Computed values

r2SCAN+rVV10 gives Nb4FeSi (P4/mcc) a conventional cell volume of 192.7 Å³ and a number of atoms in the cell of 12.
r²SCAN gives RhRu3 (Amm2) a cell volume of 324.7 Å³ and a number of atoms in the cell of 24.
GGA-PBE gives Ni9Pt2Fe (P4/mmm) a cell volume V (12 atoms) of 142.2 Å³.
rev-vdW-DF2 gives MgO (P4/mmm) a unit cell volume (2 atoms) of 32.15 Å³.